DFT results

optB86b-vdW predicts that Cd5Te4I2 [P-4m2, No. 115] has a density of 5.44 g/cm³ and an energy above competing phases of 9 meV/atom.

DFT (PBEsol) predicts that Co3Ge2 [P-6m2, No. 187] has a density of states within about 0.2 eV of the Fermi level of 0.947 states/eV per atom, a spin polarisation near the Fermi level of -31.89 % and a largest spin moment on one atom of 0.806 μB.

DFT (PBEsol) gives CuAu-ordered AlGaN2 a static dielectric constant of 9.

DFT (PBEsol) gives CoLaSiH [P4/nmm, No. 129] a logarithmic mean energy of the phonons that couple of 21.0 meV, a London penetration depth without defects of 71 nm, a coherence length without defects of 1129 nm and a product of λ and the phonons' mean square energy of 607 meV².

HSE06 hybrid DFT gives MnCaO2 [I41/amd, No. 141] a formation energy of -2.4 eV/atom.

PBE+D3(BJ) gives a sheet of Hf2ZrSe6 [C2/m] (2 layers) a cleavage energy of 0.5 J/m2.

r2SCAN meta-GGA gives NbOCl3·H2O [P1] a volume of 20 Å³/atom.

HSE06 hybrid DFT predicts that Bi2SeS2 [P3m1] has a calculated band gap of 1.4 eV.